DFT results

Q: What does r2SCAN+SOC give for electrons as charge carriers in AgZnGaS3 in No. 8?
A: The Seebeck coefficient at 900 K (doping 1e+18 per cm³) is -434 μV/K, the Seebeck coefficient at 900 K (doping 1e+19 per cm³) is -243 μV/K and the Seebeck coefficient at 900 K (doping 1e+20 per cm³) is -97 μV/K.

Task: estimate the r2SCAN result for YNi4Sn2 in I4/mcm.
Answer: width of hyperbolic range 0.00 eV and mean interband ε2 from 800 to 2500 nm 28

Task: estimate the PBEsol result for LiRhTe2 in No. 164.
Answer: energy of formation -0.62 eV per atom

Q: What does r2SCAN+U give for Na2NiOsO6 in No. 14?
A: The nearest neighbours (Os–O) is 1.85 Å, the nearest neighbours (Ni–O) is 2.02 Å and the nearest neighbours (Na–O) is 2.32 Å.